Computed values

Ni$_4$O$_8$Sr (space group R$\bar{3}$m, rhombohedral) / r²SCAN+U / energy of a vacancy of O in a face 0.99 eV